DFT results

trigonal LiRuF6 (P312); vdW-DF-C09 (remark: another spin order may be lower); total magnetic moment: 3.00 μB per formula unit
KNa2Bi (Pnma); r2SCAN+rVV10; total magnetic moment: 0.00 μB per formula unit
orthorhombic Zn2BeMoN4 (Pmn2_1); HSE06; total magnetic moment: 0.00 μB per formula unit
UFeSn (P-62m); r2SCAN (remark: doubtful; another spin order may be lower); total magnetic moment: 1.19 μB per formula unit
tetragonal CuInSiS4 (I-4); r2SCAN; total magnetic moment: 0.00 μB per formula unit
tetragonal YSnVS5 (P4/nmm); r2SCAN+rVV10; total magnetic moment: 0.00 μB per formula unit
orthorhombic CaFeCO4 (Cccm); PBE+U; total magnetic moment: 0.00 μB per formula unit
cubic perovskite strontium ferrate(IV) (Pm-3m); r2SCAN+rVV10; total magnetic moment: 3.82 μB per formula unit
hexagonal tricopper antimonide (P6_3/mmc); r2SCAN; total magnetic moment: 0.00 μB per formula unit
cubic LuPtAuIn (F-43m); PBE; total magnetic moment: 0.00 μB per formula unit
monoclinic FeRu3Pt8 (C2/m); r2SCAN (remark: not the ground state; doubtful); total magnetic moment: 6.30 μB per formula unit
orthorhombic calcium magnesium silicide (Pnma); PBE; total magnetic moment: 0.00 μB per formula unit
Mn6InSnC2 (P4/mmm); PBEsol (remark: another spin order may be lower); total magnetic moment: 7.44 μB per formula unit
orthorhombic CsLaCdTe3 (Cmcm); r2SCAN+rVV10; total magnetic moment: 0.00 μB per formula unit
monoclinic InCrBr3 (C2/c); r2SCAN+rVV10; total magnetic moment: 0.00 μB per formula unit
orthorhombic Pd5Ni7 (Cmmm); PBEsol (remark: another spin order may be lower); total magnetic moment: 6.48 μB per formula unit
rhombohedral CeYN2 (R-3m); r2SCAN (remark: the magnetic order is undecided); total magnetic moment: 0.00 μB per formula unit
D022 vanadium trialuminide; HSEsol; total magnetic moment: 0.00 μB per formula unit
tetragonal CaCoNiGe2 (I-4m2); PBEsol (remark: other calculations of this phase find no net moment); total magnetic moment: 0.71 μB per formula unit
rhombohedral Ni8O7 (R-3m); r2SCAN; total magnetic moment: 0.00 μB per formula unit
trigonal BiRh2O3F3 (P31m); r2SCAN+rVV10; total magnetic moment: 0.00 μB per formula unit
rhombohedral CrNbCSi (R3m); PBEsol; total magnetic moment: 0.40 μB per formula unit
Li2Mg4Ni9P3 (P-3m1); r2SCAN; total magnetic moment: 0.00 μB per formula unit
monoclinic Ba8In2P (C2/m); r2SCAN; total magnetic moment: 0.00 μB per formula unit